Computed values

With r2SCAN+rVV10, we obtain for the Ta$_2$AlC (0001)/strontium hydride bromide (001) interface a shortest distance across the interface of 2.76 angstrom and an interface dipole Δ of 1.63 eV.
With r2SCAN, we obtain for samarium gallium garnet (Ga$_5$O$_{12}$Sm$_3$) a ΔE$_f$ of -2.79 eV atom⁻¹.
Calculations on Ge$_2$O$_6$V in C2/c, No. 15 with r2SCAN+U yield a computed min. direct gap of 1.19 eV.
With r2SCAN, we obtain for AuScZn$_4$ in P6/mmm, No. 191 a Zn quadrupolar coupling constant C$_Q$ (absolute value) of 12.9 MHz and a highest ν$_{NQR}$(Zn) of 3.88 MHz.
Calculations on As$_4$Cl$_2$O$_5$ in P2$_1$/c, No. 14 with r2SCAN+rVV10 yield an energy above the hull (EAH) of 23 meV per atom, an energy of cohesion of 3.83 eV atom⁻¹ and a ρ of 3.73 g/cm³.
With r2SCAN, we obtain for AgCo$_4$NiS$_8$ in F$\bar{4}$3m, No. 216 a ΔE$_f$ of -0.46 eV atom⁻¹.
Calculations on Al$_5$RuY in P4/mmm, No. 123 with r2SCAN yield an interband imaginary permittivity ε″ at 3 eV of 14 and an interband imaginary permittivity ε″ at 5 eV of 11.
Calculations on a dilute solid solution of cobalt in N$_3$OTi$_4$ in Pm$\bar{3}$m, No. 221 with r2SCAN (remark: it replaces Ti) yield a solution energy at the solubility limit of 2.15 eV, a solute-induced volume change of -0.6 Å³ per solute atom and a solute magnetic moment of 2.0 μB.
Calculations on Ca$_2$CdSe$_3$ in Immm, No. 71 with PBEsol yield a K$_0$ of 47 GPa.
Calculations on NiB on SiGe(001) with r2SCAN yield an interfacial energy γ of 0.59 J/m².
Calculations on GaMnPdZn in F$\bar{4}$3m, No. 216 with r2SCAN yield a ΔE$_f$ of -0.37 eV atom⁻¹.
Calculations on C$_{17}$H$_{13}$FN$_2$OS in P$\bar{1}$, No. 2 with r2SCAN+rVV10 yield a volume per atom of 9.6 Å³/atom.